{"compound": "orthorhombic K2LiTa3O9", "space_group": "Pbam, No. 55", "method": "r2SCAN", "unit cell volume (60 atoms) [Å³]": 756.0}
{"compound": "Ca2TaO3", "space_group": "C2/m", "method": "HSE06", "unit cell volume [Å³]": 146.1, "number of atoms in the cell": 12, "volume per atom [Å³]": 12.18}